DFT results

When AlB2-type B2Cr is calculated with DFT-r2SCAN, the density is 5.21 g/cm³, the energy above competing phases is -12 meV/atom, the cohesive energy is 5.64 eV/atom and the states at Fermi level is 0.37 per eV per atom. As measured, it has a density of 5.22 g/cm³ (pycnometry).
We ran DFT-r2SCAN on rhombohedral potassium cerium oxide (KCeO2) (space group R-3m) and found that its density is 4.89 g/cm³, its energy above competing phases is -16 meV/atom and its cohesive energy is 5.50 eV/atom.
When rhombohedral FHgI (space group R3m) is calculated with r2SCAN+rVV10, the density is 7.44 g/cm³, the energy above competing phases is 73 meV/atom and the cohesive energy is 1.95 eV/atom.
We ran r2SCAN+rVV10 on 1T-LiS2V and found that its density is 3.26 g/cm³, its energy above competing phases is -26 meV/atom, its cohesive energy is 4.56 eV/atom and its states at Fermi level is 0.15 per eV per atom.
When CuAsO3 (space group R3c) (no spin) is calculated with DFT-r2SCAN, the density is 5.65 g/cm³, the cohesive energy is 3.89 eV/atom and the states at Fermi level is 0.187 per eV per atom.
When tetragonal Ca-In-Sn compound CaIn2Sn (space group P4/mmm) is calculated with DFT-r2SCAN, the density is 6.18 g/cm³, the energy above competing phases is 42 meV/atom and the states at Fermi level is 0.48 per eV per atom.
We ran r2SCAN+rVV10 on BOF (space group P212121) and found that its density is 2.23 g/cm³, its energy above competing phases is 14 meV/atom and its cohesive energy is 6.11 eV/atom.
When orthorhombic V-Fe-Pd compound V2FePd3 (space group Cmmm) is calculated with DFT-r2SCAN, the density is 9.30 g/cm³, the energy above competing phases is 40 meV/atom, the cohesive energy is 4.61 eV/atom and the states at Fermi level is 0.72 per eV per atom.